DFT results

DFT (r2SCAN) predicts that Ga1 N4 Zr6 (Cmcm, No. 63) has an enthalpy of formation of -1.56 eV per atom.
r²SCAN+rVV10 gives In3Te (P4/mmm) an enthalpy of formation of -0.09 eV per atom.
rVV10 predicts that C6H21AlN3P (Cc, No. 9) has an enthalpy of formation of -0.14 eV per atom.
r²SCAN+rVV10 gives C18H16FNO2S2 (P-1, No. 2) an enthalpy of formation of -0.15 eV per atom.
r²SCAN-L predicts that Ca1 Fe1 Ni1 Si2 (I-4m2, No. 119) has an enthalpy of formation of -0.51 eV per atom.
MACE-MPA-0 (machine-learned potential) predicts that C2 N3 Nb4 V1 (P-6m2, No. 187) has an enthalpy of formation of -0.69 eV per atom.
DFT (r2SCAN) gives Pa2NpO7 (R-3m) an enthalpy of formation of -3.80 eV per atom.
WC predicts that Ba2 F1 H1 I2 (P21/m, No. 11) (2/2 SL) (remark: doubtful: it includes the strain energy of another functional's geometry) has an enthalpy of formation of -2.18 eV per atom.
DFT (r2SCAN) gives Au2 Ca3 Pb1 (P4/mmm, No. 123) an enthalpy of formation of -0.78 eV per atom.
OFR2 gives RuAl3 (P63/mmc) an enthalpy of formation of -0.54 eV per atom.
DFT (r2SCAN) predicts that LiCdTeI (R3m) has an enthalpy of formation of -1.00 eV per atom.
DFT-LDA gives Ca1 I4 In2 (C2/m, No. 12) an enthalpy of formation of -1.35 eV per atom.
DFT (r2SCAN) predicts that Mn1 N6 Ti5 (C2/m, No. 12) has an enthalpy of formation of -1.70 eV per atom.
DFT (r2SCAN) gives H2 Hf2 Mg1 N6 Ta2 (R-3m, No. 166) an enthalpy of formation of -1.32 eV per atom.
r²SCAN+rVV10 gives As3 Bi1 P2 Y6 (C2/m, No. 12) an enthalpy of formation of -1.69 eV per atom.
r²SCAN+rVV10 gives Au2 Ni3 Pd1 Ta2 (Ibam, No. 72) (Ibam ordered phase, 50% dissimilar pairs) (remark: doubtful: it includes the strain energy of another functional's geometry) an enthalpy of formation of -0.18 eV per atom.
PET-OMATPES (a learned potential that was trained on r²SCAN), at its own relaxed structure and not DFT's gives Na2O2 (P-62m) an enthalpy of formation of -1.22 eV per atom. Experiment gives it a formation enthalpy of -513.2 kJ/mol (hexagonal, 298 K).
DFT (r2SCAN) gives Cd3 Mg1 S2 Te4 Zn2 (Cm, No. 8) an enthalpy of formation of -0.71 eV per atom.
r²SCAN+rVV10 predicts that I6 La1 Pu2 (C2/m, No. 12) has an enthalpy of formation of -1.44 eV per atom.
DFT (r2SCAN) gives a random alloy of Al1.25Y0.75O3 (R-3c) (remark: The cell didn't keep the structure that is given, since its atoms moved up to 1.3 Å from their sites, so its values are those of a distorted form) an enthalpy of formation of -3.38 eV per atom.
DFT (r2SCAN) predicts that Lu2 Mo1 O5 (Pnma, No. 62) has an enthalpy of formation of -3.07 eV per atom.
DFT (r2SCAN) gives As1 Cr1 P1 (C2/m, No. 12) an enthalpy of formation of -0.20 eV per atom.
DFT-LDA predicts that LiSnP (P3m1) has an enthalpy of formation of -0.33 eV per atom.
r²SCAN+rVV10 gives Au5 Ba2 Bi3 (Ibam, No. 72) an enthalpy of formation of -0.52 eV per atom.
DFT-LDA gives BaAl2SiSn (P3m1) an enthalpy of formation of -0.30 eV per atom.
DFT (r2SCAN) gives Al3 H1 O5 (C2, No. 5) an enthalpy of formation of -2.91 eV per atom.
DFT (r2SCAN) predicts that Cu3 Ga1 La2 Sn4 (P-4m2, No. 115) has an enthalpy of formation of -0.48 eV per atom.
DFT (PBEsol) predicts that TaRu5Al4 (P4/mmm) has an enthalpy of formation of -0.63 eV per atom.
r²SCAN+rVV10 predicts that S5 Se1 Sn3 Ta1 Te2 (Pm, No. 6) has an enthalpy of formation of -0.56 eV per atom.
DFT (r2SCAN) gives a random alloy of Zn0.75Cu0.25WO4 (P2/c) an enthalpy of formation of -2.05 eV per atom.
r²SCAN+rVV10 predicts that Cl4 F2 K2 Re1 (I4/mmm, No. 139) has an enthalpy of formation of -1.99 eV per atom.
DFT-LDA gives As1 N3 Sc4 (Pm-3m, No. 221) (remark: doubtful: it includes the strain energy of another functional's geometry) an enthalpy of formation of -1.61 eV per atom.